At the r2SCAN+SOC level, As2 Cr1 Ru1 in Pmn21, no. 31 shows a magnetic anisotropy constant K of 0.50 MJ/m³, a MAE of 0.20 meV per magnetic atom, an anisotropy field B_a of 2.5 T, a magnetic hardness parameter κ of 1.55, a theoretical maximum energy product of 52 kJ/m³ and a spin magnetization of 0.51 T.
At the r2SCAN+SOC level, Cr1 Ir6 Ru1 in P4/mmm, no. 123 shows a magnetic anisotropy constant K of 4.89 MJ/m³ and a MAE of 3.4 meV per magnetic atom.
According to r2SCAN+SOC, NiAs-type chromium antimonide in P63/mmc, no. 194 has a magnetic anisotropy constant K of 1.42 MJ/m³ and a MAE of 0.37 meV per magnetic atom.
At the r2SCAN+SOC level, Mn1 Sn1 Sr1 in P4/nmm, no. 129 shows a magnetic anisotropy constant K of 0.53 MJ/m³ and a MAE of 0.28 meV per magnetic atom.
According to r2SCAN+SOC, Ba1 Cu1 Mn1 Te3 in Cmcm, no. 63 has a magnetic anisotropy constant K of 2.36 MJ/m³, a MAE of 2.5 meV per magnetic atom, an anisotropy field B_a of 21 T, a magnetic hardness parameter κ of 6.05, a theoretical maximum energy product of 16 kJ/m³ and a spin magnetization of 0.28 T.
According to r2SCAN+SOC, Tl2MnF5·H2O in Cmcm, no. 63 has a magnetic anisotropy constant K of 0.66 MJ/m³ and a MAE of 0.63 meV per magnetic atom.
At the r2SCAN+SOC level, cubic MnZrF6 in Fm-3m shows a magnetic anisotropy constant K of -0.057 MJ/m³ and a MAE of -0.050 meV per magnetic atom.
At the r2SCAN+SOC level, VRuAs in Pnma shows a magnetic anisotropy constant K of 0.19 MJ/m³ and a MAE of 0.051 meV per magnetic atom.
At the r2SCAN+SOC level, TaMn5Al4 in P4/mmm shows a magnetic anisotropy constant K of 2.91 MJ/m³ and a MAE of 0.53 meV per magnetic atom.
At the r2SCAN+SOC level, Ba3Mn2HfO9 in P63/mmc shows a magnetic anisotropy constant K of -0.15 MJ/m³ and a MAE of -0.091 meV per magnetic atom.